DFT results

tetragonal Sr2PdH4 in I4/mmm, no. 139; DFT-r2SCAN; cell volume (Z = 2) 209.6 Å³
Ga4AlInN2As4 in P1; DFT-PBEsol; unit cell volume (12 atoms) 227.2 Å³; volume per atom 18.93 Å³
orthorhombic NaNi34Zn23GaGe5 in Cmmm, no. 65; DFT-r2SCAN; conventional cell volume (Z = 2) 1495 Å³; volume per atom 11.68 Å³
rhombohedral SrNpBr6 in R-3, no. 148; r2SCAN+rVV10; unit cell volume (hexagonal axes) 837.8 Å³; number of atoms in the cell 24
rhombohedral AuIn2Sn2Sb in R-3m, no. 166; DFT (LDA); volume of the unit cell (hexagonal axes, Z = 3) 438.5 Å³
Cu3SnO5 in Cm; r2SCAN+rVV10; unit cell volume 204.7 Å³; number of formula units Z 2
rhombohedral Sn4SSeTe2 in R3m, no. 160; HSE03; volume of the unit cell (hexagonal axes) 701.9 Å³; number of formula units Z 3
monoclinic Ag2Ta4O11 in Cm, no. 8; DFT-r2SCAN; volume of the unit cell 442.7 Å³; number of formula units Z 2; volume per atom 13.02 Å³